Computed values

[MACE-MPA-0 (machine-learned potential)] Zr2OsCo3 (R-3m, No. 166): unit cell volume (hexagonal axes) = 263.8 Å³, number of atoms in the cell = 18